## ZnMn₂O₄ (space group I4₁/amd, tetragonal), at 300 kelvin
r2SCAN+U results
frequency below which heat is carried (50%): 73 cm-1
frequency below which heat is carried (90%): 245 cm-1